formula, space group, theory, result
Ba2IrGa6, P-3m1, r2SCAN meta-GGA, unit cell volume 214.7 Å³; number of atoms in the cell 9
W2Ir3Ru3, P-3m1, MS1, volume of the conventional unit cell 224.3 Å³; number of atoms in the cell 16; volume per atom 14.02 Å³